Simulation summary

tetragonal MnFeSi4 (P4/mmm, no. 123) was studied in r2SCAN, where its shear modulus G equals 115 GPa and its Young's modulus equals 288 GPa. Within HSE06, F on O's site in C6H6AgNO3S (P21/c) (site 4e at 0.11 0.5 0.76) is found to have an E(+1/-1) - E_VBM of 1.77 eV and an E_CBM - E(+1/-1) of 2.46 eV. Li2UNpN4 (I-4m2) was studied in r2SCAN, where its per-atom electron population of the occupied Np(5f) states equals 3.7, its mean energy of the filled neptunium 5f states measured from the valence band edge equals -1.21 eV, its per-atom electron population of the occupied N(2p) states equals 3.8 and its mean energy of the filled nitrogen 2p states measured from the valence band edge equals -3.04 eV. Within r2SCAN+rVV10, orthorhombic Ba3PtS2 (Immm, no. 71) (at 600 kelvin) is found to have a 50% thermal conductivity accumulation frequency of 36 cm-1 and a 90% thermal conductivity accumulation frequency of 85 cm-1. tetragonal Nb2VZn (P4/mmm, no. 123) was studied in r2SCAN, where its Im ε_inter at ħω = 3 eV equals 28 and its Im ε_inter at ħω = 5 eV equals 11. orthorhombic Nb2CN (Cmc2_1, no. 36) was studied in PBEsol, where its atomic volume equals 11 A^3/atom. tetragonal Na2LaYF8 (I-4m2, no. 119) was studied in r2SCAN, where its atomic volume equals 14 A^3/atom. tetragonal SrCa2SnN (P4/mmm, no. 123) was studied in r2SCAN+rVV10, where its Ca NQCC (absolute value) equals 8.80 MHz, its frequency of the uppermost Ca NQR line equals 1.88 MHz, its zz component of the Sn electric-field-gradient tensor in its principal axis system equals -6.11 ×10²¹ V/m², its asymmetry parameter of the electric field gradient at Sn equals 0.00, its zz component of the N electric-field-gradient tensor in its principal axis system equals 0.26 ×10²¹ V/m² and its asymmetry parameter of the electric field gradient at N equals 0.00.